r²SCAN with HSE06 band edges gives the Pt3Pb/diamond(111) metal-semiconductor junction (remark: this method failed its lab check) a ΦBn of 4.04 eV and a ΦBp of 1.25 eV.

r²SCAN+U, with HSE06's ε∞ gives Fe2GeO5 (space group P-1, triclinic) a static relative permittivity of 14.2.